Calculated properties

Sr3Bi4O9 in P21/m / r2SCAN+rVV10 (remark: with most of the surface rearranged) / fractional area of the dominant set of symmetry-equivalent faces on the Wulff polyhedron: 39 % / degree of flatness of the equilibrium particle shape: 1.31 / sphericity of the Wulff shape: 0.84